Simulation summary

crystal  space group  case  theory  result
CaMo₃(BO₃)₄  C2  -  r2SCAN+U shifted to the HSE06 gap  RI (long-wavelength limit) 2.00; high-frequency dielectric constant ε_∞ 4.01; n at 589 nm 1.92; long-wavelength birefringence 0.101; 589 nm birefringence 0.181; direct absorption onset at α = 1 μm⁻¹ 1.03 eV
PdTiTeO₆  P3̄1c  -  r2SCAN  energy separation to the next valence band of the same spin 0.19 eV
WMo₂Cr₃  Cmmm  -  r2SCAN  W-site V_zz -1.61 ×10²¹ V/m²; (V_xx − V_yy)/V_zz at the W site 0.27; Mo-site V_zz 0.32 ×10²¹ V/m²; (V_xx − V_yy)/V_zz at the Mo site 0.23; unsigned quadrupole coupling constant (QCC) of Mo 0.171 MHz; frequency of the uppermost Mo NQR line 0.051 MHz
Zr6In5Ga  Immm  -  r2SCAN  per-atom electron population of the occupied Ga(4s) states 1.1; mean energy of the filled gallium 4s states measured from the Fermi level -6.58 eV; per-atom electron population of the occupied Ga(4p) states 2.3; mean energy of the filled gallium 4p states measured from the Fermi level -2.59 eV
Rb₃GdF₆  C2  -  r2SCAN  energy separation between the spin-up and spin-down valence band maxima 0.76 eV; conduction band edge splitting ΔE_c between spin channels 0.05 eV
SrAg₂O₂  I4₁/amd  -  r2SCAN shifted to the HSE06 gap  calculated offset of the absorption onset above the band gap 0.57 eV; direct absorption onset at α = 10 μm⁻¹ 3.52 eV; linear absorption coefficient (direct transitions, 589 nm) 0.00 per μm; photovoltaic efficiency limit of a 0.5 μm film from direct optical transitions 2.3 %
Co2Al2PbSi  Imma  -  HISS  DOS within ~0.4 eV of E_F 0.202 states/eV per atom; spin polarization near E_F 15.09 %; maximum spin magnetic moment on a single atom 0.885 μB
Y₃WN₅  P2₁/m  -  PET-MAD, harmonic, on a structure that the potential relaxed and DFT didn't  lowest Γ-point optical phonon frequency from a machine-learned potential (negative if imaginary) 67 cm^-1; highest zone-centre mode wavenumber from an ML force field neglecting LO/TO splitting 915 cm^-1; lowest phonon frequency at cell-doubling wavevectors from a machine-learning potential (negative if imaginary) 40 cm^-1; frequency of the most unstable phonon mode with a machine-learned interatomic potential (negative, or 0 if all modes are stable) 0 cm^-1; phonon ω_max (MLIP) 915 cm^-1; average phonon frequency from a machine-learning interatomic potential 351 cm^-1
CuNi₃Te₈  P3̄m1  -  LDA  net magnetic moment μ 0.0 μB per atom
SrCeBr₆  C2/m  -  r2SCAN+rVV10 shifted to the HSE06 gap  RI (long-wavelength limit) 1.94; high-frequency dielectric constant ε_∞ 3.76; n at 589 nm 2.10; long-wavelength birefringence 0.028; 589 nm birefringence 0.053; direct absorption onset at α = 1 μm⁻¹ 2.56 eV
MgCoSiO₄  Pnma  -  r2SCAN+U shifted to the HSE06 gap  RI (long-wavelength limit) 1.72; high-frequency dielectric constant ε_∞ 2.97; n at 589 nm 1.74; long-wavelength birefringence 0.050; 589 nm birefringence 0.053; Abbe number V_d 57
CaLa₂RuC₄  C2/m  99Ru nuclear gamma resonance (NGR) spectrum  r2SCAN  Ru Mössbauer isomer shift with respect to ruthenium metal -0.06 mm/s; e²qQ for Ru -1.83 mm/s; Ru-site V_zz -23.6 ×10²¹ V/m²; (V_xx − V_yy)/V_zz at the Ru site 0.16